Simulation summary

bilayer with SnO on top of arsenene
functional: r²SCAN+rVV10 with HSE06 band edges
remark: this method failed a lab check: barrier for holes
hole barrier from the lower sheet into the upper: 0.501 eV

PdSn in P6_3/mmc
functional: HSE
remark: without LO-TO splitting
highest zone-center phonon: 226 cm⁻¹